[r2SCAN+rVV10] columbite-type SnO2: unit-cell volume (12 atoms) = 141.2 Å³, volume per atom = 11.77 Å³